Compound  Space group  Case  Functional  Remark  Result
triclinic ZnPSeS2  P-1  -  rVV10  -  K_0 33 GPa
YbTc2O8  P-3m1  -  r²SCAN+rVV10  -  Im ε_inter at ħω = 0.5 eV 7.9; Im ε_inter at ħω = 0.75 eV 3.7; Im ε_inter at ħω = 1 eV 3.8; Im ε_inter at ħω = 1.25 eV 2.7; Im ε_inter at ħω = 1.5 eV 2.0; Im ε_inter at ħω = 2 eV 0.60
cubic AmCu6O8Cl  Fm-3m  -  r2SCAN  -  magnitude of the Am spin magnetic moment with spin-orbit coupling 4.45 μB; total spin magnetic moment with spin-orbit coupling 5.83 μB per formula unit
rhombohedral Li3Si9B36C  R3m  -  r2SCAN  -  reflectance at a wavelength of 450 nm 21 %; reflectance at a wavelength of 550 nm 16 %; reflectance at a wavelength of 633 nm 16 %; reflectance at a wavelength of 650 nm 15 %
orthorhombic AlAu4Sr  Cmcm  -  r2SCAN  -  ratio of absorption cross-section to particle volume for a small sphere suspended in water at wavelengths of 400 to 700 nm 25 μm²/μm³; ratio of absorption cross-section to particle volume for a small sphere suspended in water at wavelengths of 700 to 1350 nm 2.8 μm²/μm³
rhombohedral Ba4N2FBr  R-3m  phosphorus substituting for nitrogen (P_N), 1 in 8  r2SCAN  -  unit-cell edge length a 4.138 angstrom; unit-cell parameter c 43.55 angstrom; average distance from the dopant site to its 6 nearest neighbors 3.012 angstrom; relative change in volume per atom 3.439 %
C4H14Br2N2  P21/c  -  r²SCAN+rVV10  -  magnitude of the Br quadrupole coupling constant 25.7 MHz; maximum bromine nuclear quadrupole resonance (NQR) frequency 14.1 MHz
orthorhombic PdNiMgO4  Imma  at 300 K  r²SCAN+U  -  median mean free path Λ of thermal energy carriers 210 nm; median group velocity of heat-carrying phonons 3.6 km s⁻¹; median lifetime of heat-carrying phonons 54 ps
KHPo  Pm  -  r²SCAN+rVV10  -  D(E_F) 0.37 per eV per atom
rhombohedral GaCuSi2O6  R3  -1% biaxial strain in the (0001) plane  r2SCAN  -  E_strained − E_unstrained 3.259 meV/atom; mean in-plane stress (negative in compression) -5.513 GPa
cubic IrEuKH6  F-43m  -  r2SCAN  -  mass density 5.71 g cm⁻³; E_hull (compound itself excluded from the hull) -30 meV/atom; E_coh 3.30 eV/atom
orthorhombic Tb2BaS4  Pnma  -  r²SCAN+rVV10  -  rms displacement u_rms of Ba along [100] at T = 298 K 0.094 angstrom; square root of the b-axis mean-square displacement of Ba at 298 K 0.086 angstrom; u_rms,∥c(Ba, 298 K) 0.096 angstrom; rms displacement u_rms of Tb along [100] at T = 298 K 0.090 angstrom; square root of the b-axis mean-square displacement of Tb at 298 K 0.079 angstrom; u_rms,∥c(Tb, 298 K) 0.085 angstrom
monoclinic Sn2MnLu2  C2/m  -  r2SCAN  -  maximum on-site magnetic moment 3.75 μB; μ_0M_s 0.00 T; unsigned degree of spin polarisation at E_F 0.00 %; E(lowest non-FM order) − E(FM) -106 meV per magnetic atom
cubic HoS (100)/cubic Ag3PO4 (100)  -  -  r²SCAN+rVV10 with HSE06 band edges  this method failed a lab check: a barrier's change between two metals on one substrate; 4f levels left out  Φ_Bn 0.272 eV; Φ_Bp 1.50 eV
In0.1875Al0.8125P0.8125Sb0.1875/Al0.5In0.5P heterojunction (substrate: GaP0.625Sb0.375(001))  -  -  HSE06 + spin-orbit coupling  -  valence band offset ΔE_v (positive if lower in Al0.5In0.5P) 0.310 eV; calculated band gap E_g of In0.1875Al0.8125P0.8125Sb0.1875 1.743 eV; calculated band gap E_g of Al0.5In0.5P 2.169 eV
orthorhombic WI2Cl2  Cmmm  -  r²SCAN+U+rVV10  -  energy above the convex hull 98 meV/atom; mass density 5.51 g cm⁻³